Calculated properties

DFT-r2SCAN run on Ti5Mn3 (P4/mmm) finished: total spin moment per formula unit = 1.55 μB
r²SCAN+U run on monoclinic CuNi₂P₂O₈ (#14) finished: total spin moment per formula unit = 3.00 μB